{"formula": "diamond cubic Sn", "xc": "r2SCAN+rVV10", "unit cell volume [Å³]": 279.3, "number of atoms in the cell": 8}
{"formula": "CrRhPtPd", "sg": "P4mm", "xc": "r2SCAN", "unit cell volume [Å³]": 56.97, "number of formula units Z": 1, "volume per atom [Å³]": 14.24}
{"formula": "half-Heusler SnPdTi", "xc": "PET-MAD-S 1.6 (machine-learned potential)", "unit cell volume (12 atoms) [Å³]": 235.5}
{"formula": "Bi3Ti4Sb", "sg": "#146", "xc": "HSE06", "unit cell volume (hexagonal axes, 24 atoms) [Å³]": 495.7, "volume per atom [Å³]": 20.65}
{"formula": "ZrMgN2", "sg": "#166", "xc": "r2SCAN", "unit cell volume (hexagonal axes, Z = 3) [Å³]": 137.6}
{"formula": "AcHgK2F8", "sg": "#2", "xc": "r2SCAN", "unit cell volume [Å³]": 208.0, "number of atoms in the cell": 12}
{"formula": "WGeSi", "sg": "Ibam", "xc": "MACE-MPA-0 (machine-learned potential)", "unit cell volume (24 atoms) [Å³]": 345.4}
{"formula": "Ta3NbTe2", "sg": "Pmma", "xc": "r2SCAN+rVV10", "unit cell volume (12 atoms) [Å³]": 258.5, "volume per atom [Å³]": 21.54}
{"formula": "Bi2PbAg2Sr2Ba2Te6", "sg": "#166", "xc": "r2SCAN+rVV10", "unit cell volume (hexagonal axes) [Å³]": 1636, "number of formula units Z": 3, "volume per atom [Å³]": 36.35}
{"formula": "zinc-blende MgS", "xc": "r2SCAN", "unit cell volume [Å³]": 180.6, "number of formula units Z": 4}
{"formula": "Fe53Rh", "sg": "R32", "xc": "r2SCAN", "unit cell volume (hexagonal axes, 162 atoms) [Å³]": 1981, "volume per atom [Å³]": 12.23}
{"formula": "Mg5Mn2Sn2Te3", "sg": "I4/mmm", "xc": "r2SCAN", "unit cell volume (24 atoms) [Å³]": 569.5}
{"formula": "ZrLaNO2", "sg": "#51", "xc": "LAK", "unit cell volume (10 atoms) [Å³]": 148.4, "volume per atom [Å³]": 14.84}
{"formula": "bcc Cs", "xc": "PBEsol", "unit cell volume (2 atoms) [Å³]": 216.7}
{"formula": "HNO3", "sg": "#36", "xc": "r2SCAN+rVV10", "unit cell volume (Z = 4) [Å³]": 224.8}
{"formula": "ordered WSe1.5Te0.5", "sg": "#156", "xc": "rev-vdW-DF2", "unit cell volume [Å³]": 130.4, "number of atoms in the cell": 6, "volume per atom [Å³]": 21.74}
{"formula": "gray antimony (Sb)", "xc": "LDA", "unit cell volume (hexagonal axes, 6 atoms) [Å³]": 173.6}
{"formula": "W2CoNi", "sg": "I4/mmm", "xc": "PBEsol", "unit cell volume (Z = 2) [Å³]": 102.8}
{"formula": "GaTlF6", "sg": "#148", "xc": "PBEsol", "unit cell volume (hexagonal axes) [Å³]": 327.9, "number of atoms in the cell": 24}
{"formula": "GaSb", "sg": "Fm-3m", "xc": "PBEsol", "unit cell volume [Å³]": 184.9, "number of atoms in the cell": 8, "volume per atom [Å³]": 23.11}
{"formula": "CdRbAs", "sg": "#187", "xc": "r2SCAN", "unit cell volume (Z = 1) [Å³]": 97.77, "volume per atom [Å³]": 32.59}
{"formula": "InCuNiCo", "sg": "#216", "xc": "LDA", "unit cell volume [Å³]": 197.9, "number of formula units Z": 4}
{"formula": "Ga3InO6", "sg": "#8", "xc": "PBE", "unit cell volume [Å³]": 240.5, "number of formula units Z": 2}
{"formula": "TiLiCsF6", "sg": "#149", "xc": "PBEsol", "unit cell volume [Å³]": 154.3, "number of atoms in the cell": 9}